When CsAgCuCl₄ (P2₁/m) is calculated with r2SCAN+U+rVV10, the formation energy is -1.1 eV/atom. We ran PBEsol on In₄GaP₅ (I-4) and found that its formation energy is -0.2 eV/atom. When KHBr₂ (R-3m) is calculated with LDA (remark: doubtful: it includes the strain energy of another functional's geometry), the formation energy is -1.2 eV/atom. When U₂₀Si₁₆C₃ (P6/mmm) is calculated with r2SCAN, the formation energy is -0.4 eV/atom. We ran r2SCAN on K₂SrPa₂O₇ (I4/mmm) and found that its formation energy is -3.3 eV/atom. We ran LDA on SrAgNiZn (R3m) (remark: doubtful: it includes the strain energy of another functional's geometry) and found that its formation energy is -0.1 eV/atom. We ran r2SCAN+rVV10 on ScIn₃Se₆ (Pmm2) and found that its formation energy is -1.0 eV/atom. When Ta₂Ni₃Ga (P6₃/mmc) is calculated with r2SCAN, the formation energy is -0.3 eV/atom. We ran r2SCAN on Li₂Ba₆NF₁₁ (P-3m1) and found that its formation energy is -3.4 eV/atom. When TiMoCr₄ (F-43m) is calculated with r2SCAN, the formation energy is 0.2 eV/atom. When Y₆AsTe₃Se₂ (C2/m) is calculated with r2SCAN+rVV10, the formation energy is -1.8 eV/atom. We ran r2SCAN on KNaRu₂O₆ (C2/c) (remark: not the ground state) and found that its formation energy is -1.3 eV/atom. We ran r2SCAN on K₂PdC₂ (P-3m1) and found that its formation energy is -0.1 eV/atom. We ran r2SCAN on a randomly substituted solid solution of TiₓLu₁₋ₓB₂ (x = 0.25) (P6/mmm) and found that its formation energy is -0.8 eV/atom. We ran r2SCAN on LaCuGaAl₂ (Imm2) and found that its formation energy is -0.5 eV/atom. We ran r2SCAN on VWNi2 (Cmmm) and found that its formation energy is 0.0 eV/atom. We ran r2SCAN on SrCaLa₂Ir (P4/mmm) and found that its formation energy is -0.4 eV/atom. We ran PBEsol+D3(BJ) on Mg₄ZnCdO₆ (C2) (remark: doubtful: it includes the strain energy of another functional's geometry) and found that its formation energy is -2.3 eV/atom. We ran r2SCAN+rVV10 on Ca2Ag2Hg (P4/mbm) and found that its formation energy is -0.3 eV/atom. We ran PBEsol on CaMnSn (P4/nmm) (remark: not the ground state) and found that its formation energy is -0.2 eV/atom. When K₂RuF₈ (C2/m) is calculated with r2SCAN, the formation energy is -2.3 eV/atom. We ran PBEsol on Mg₄Rh₂CoAu (R-3m) and found that its formation energy is -0.3 eV/atom. We ran r2SCAN+rVV10 on C10H5F4MnO2 (P-1) and found that its formation energy is -0.5 eV/atom. When NbV₂Pd₈ (C2/m) is calculated with r2SCAN, the formation energy is -0.3 eV/atom.